First-principles data

crystal	symmetry	case	theory	remark	result
In0.125Al0.875P/In0.25Al0.75P on GaP(110)	-	-	HSE06 + SOC	-	conduction-band edge of In0.25Al0.75P above that of In0.125Al0.875P -0.025 eV; valence-band edge of In0.125Al0.875P above that of In0.25Al0.75P -0.143 eV; theoretical band gap of In0.125Al0.875P 2.013 eV; theoretical band gap of In0.25Al0.75P 1.845 eV
Be3BN3	R3m, rhombohedral	(10-14) surface plane	r²SCAN	may be polar	surface energy 1.80 J/m^2
AgIn3As2S2	P-4m2, tetragonal	-	r2SCAN+rVV10	-	volume per atom 26.1 Å³/atom
ZrNbO4F	P2221	La substituting for Zr, 1 in 4	MACE-MPA-0 (machine-learned potential)	-	substitution energy 0.35 eV
scandium monoselenide (100) [Fm-3m]/BaSiN2(010) [Cmce] stack	-	-	r2SCAN+rVV10 with HSE06 band edges	this method failed a lab check: a barrier's change between two metals on one substrate	n-SBH 3.66 eV; p-SBH 0.481 eV
V3Mo2Au	P4/mmm	-	r2SCAN + SOC	-	molybdenum orbital moment m_orb for S ∥ c -0.006 Bohr magnetons; gold orbital moment m_orb for S ∥ c 0.008 Bohr magnetons; Mo orbital moment for magnetization along the a axis -0.007 Bohr magnetons; Au orbital moment for magnetization along the a axis 0.012 Bohr magnetons
Cu2Mg3Cl8	C2/m, monoclinic	-	r2SCAN+rVV10	-	energy above hull (E_hull) 20 meV/atom; atomisation energy per atom 3.58 eV atom⁻¹; mass density 2.96 g cm⁻³
α-Al2O3	R-3c	Re on Al's site	r2SCAN with HSE06 band edges	-	number of unpaired electrons (q = +4) 0.00; number of unpaired electrons (q = +3) 1; number of unpaired electrons (q = +2) 2; number of unpaired electrons (q = +1) 3; number of unpaired electrons (q = 0) 2; number of unpaired electrons (q = -1) 1
Pb2SeBr2	R-3m, rhombohedral	-	rev-vdW-DF2	-	m_e* 0.26 m_0
La2TiVO6	P21/c, monoclinic	-	r2SCAN+U	-	m_e* 2.60 m_0
ordered Cd0.2Zn0.8Te	P3m1, trigonal	-	r2SCAN + SOC	-	thermoelectric power of the undoped crystal at 600 K -612 uV/K; thermoelectric power of the undoped crystal at 900 K -443 uV/K
NiP2TeO8	P-1, triclinic	-	r2SCAN+U shifted to the HSE06 gap	-	RI at 589 nm (vibration direction 37° from b) 1.74; RI at 589 nm (vibration direction 53° from b) 1.82; index of refraction at 589 nm for light polarized 36° from the c-axis 1.85